V6CrRu5 intermetallic [Immm, #71] by PET-OMat-S (machine-learned potential) => volume of the conventional unit cell 320.2 Å³, number of atoms in the cell 24
ordered Hf0.5Ti0.5O2 [P2/c, #13] by GGA-PBEsol => volume of the conventional unit cell 150.7 Å³, number of atoms in the cell 12
calcium lanthanum iron carbide (CaLaFe2C2) [Imma, #74] by BEEF-vdW => volume of the conventional unit cell 399.2 Å³, number of atoms in the cell 24
Rb2CoF6 [Fm-3m] by r²SCAN+U => volume of the conventional unit cell 597.2 Å³, number of formula units Z 4